Calculated properties

Fe3Si [Fm-3m] by r2SCAN+D3 -> volume of the unit cell (16 atoms) 175.0 Å³, volume per atom 10.94 Å³
β-B2O3 by DFT (r2SCAN) -> volume of the unit cell (Z = 4) 149.0 Å³, volume per atom 7.450 Å³